Computed values

monoclinic NaFeGa$_{4}$O$_{8}$ (P2/m) | r2SCAN+U | modulus of rigidity 73 GPa | E-modulus 193 GPa
Cu3MgFe2O8 (C2/m) | r2SCAN+U | modulus of rigidity 69 GPa | E-modulus 185 GPa